DFT results

Task: estimate the r2SCAN result for Zn3AgSr4 [#25].
Answer: absorptive part of the interband relative permittivity at 3 eV 3.8 and absorptive part of the interband relative permittivity at 5 eV 2.7

Q: What does r2SCAN give for Al2RhMn [#123]?
A: The absorptive part of the interband relative permittivity at 3 eV is 13 and the absorptive part of the interband relative permittivity at 5 eV is 7.9.

Task: estimate the r2SCAN result for InRh2La2 [#71].
Answer: absorptive part of the interband relative permittivity at 0.5 eV 54, absorptive part of the interband relative permittivity at 0.75 eV 41, absorptive part of the interband relative permittivity at 1 eV 28, absorptive part of the interband relative permittivity at 1.25 eV 19, absorptive part of the interband relative permittivity at 1.5 eV 18 and absorptive part of the interband relative permittivity at 2 eV 17

Q: What does r2SCAN give for Ga2Ni3Sr [#191]?
A: The absorptive part of the interband relative permittivity at 3 eV is 7.2 and the absorptive part of the interband relative permittivity at 5 eV is 6.0.

Q: What does r²SCAN+rVV10 give for Ga2Ac2S [#166]?
A: The absorptive part of the interband relative permittivity at 0.5 eV is 19, the absorptive part of the interband relative permittivity at 0.75 eV is 16, the absorptive part of the interband relative permittivity at 1 eV is 12, the absorptive part of the interband relative permittivity at 1.25 eV is 11, the absorptive part of the interband relative permittivity at 1.5 eV is 14 and the absorptive part of the interband relative permittivity at 2 eV is 18.

Task: estimate the r2SCAN result for In2Ga4Sn [Cmmm].
Answer: absorptive part of the interband relative permittivity at 0.5 eV 249, absorptive part of the interband relative permittivity at 0.75 eV 163, absorptive part of the interband relative permittivity at 1 eV 83, absorptive part of the interband relative permittivity at 1.25 eV 50, absorptive part of the interband relative permittivity at 1.5 eV 38 and absorptive part of the interband relative permittivity at 2 eV 19

Task: estimate the r²SCAN+rVV10 result for La4SiPS2 [P2/m].
Answer: absorptive part of the interband relative permittivity at 3 eV 7.5 and absorptive part of the interband relative permittivity at 5 eV 6.6

Q: What does r2SCAN give for CaRuAl11 [C2/m]?
A: The absorptive part of the interband relative permittivity at 3 eV is 18 and the absorptive part of the interband relative permittivity at 5 eV is 5.5.

Q: What does r²SCAN+rVV10 give for ZnSr [#194]?
A: The absorptive part of the interband relative permittivity at 3 eV is 2.0 and the absorptive part of the interband relative permittivity at 5 eV is 2.9.

Q: What does r2SCAN give for PtPd5Mg6 [#65]?
A: The absorptive part of the interband relative permittivity at 0.5 eV is 63, the absorptive part of the interband relative permittivity at 0.75 eV is 26, the absorptive part of the interband relative permittivity at 1 eV is 15, the absorptive part of the interband relative permittivity at 1.25 eV is 10, the absorptive part of the interband relative permittivity at 1.5 eV is 9.0 and the absorptive part of the interband relative permittivity at 2 eV is 9.4.

Task: estimate the r2SCAN result for ZnNiLa2C [#123].
Answer: absorptive part of the interband relative permittivity at 3 eV 7.1 and absorptive part of the interband relative permittivity at 5 eV 5.4

Task: estimate the r2SCAN result for Rh3NbTa2 [#123].
Answer: absorptive part of the interband relative permittivity at 3 eV 19 and absorptive part of the interband relative permittivity at 5 eV 13

Task: estimate the r2SCAN result for AuMg4Sc5 [#123].
Answer: absorptive part of the interband relative permittivity at 0.5 eV 42, absorptive part of the interband relative permittivity at 0.75 eV 28, absorptive part of the interband relative permittivity at 1 eV 20, absorptive part of the interband relative permittivity at 1.25 eV 18, absorptive part of the interband relative permittivity at 1.5 eV 19 and absorptive part of the interband relative permittivity at 2 eV 16

Q: What does r2SCAN give for FeZrSi [#129]?
A: The absorptive part of the interband relative permittivity at 0.5 eV is 40, the absorptive part of the interband relative permittivity at 0.75 eV is 37, the absorptive part of the interband relative permittivity at 1 eV is 32, the absorptive part of the interband relative permittivity at 1.25 eV is 26, the absorptive part of the interband relative permittivity at 1.5 eV is 27 and the absorptive part of the interband relative permittivity at 2 eV is 19.

Task: estimate the r²SCAN+rVV10 result for SrPt2SnBi [P21/m].
Answer: absorptive part of the interband relative permittivity at 3 eV 8.6 and absorptive part of the interband relative permittivity at 5 eV 7.6

Task: estimate the r2SCAN result for Ga2AuIr2 [#127].
Answer: absorptive part of the interband relative permittivity at 3 eV 8.9 and absorptive part of the interband relative permittivity at 5 eV 9.8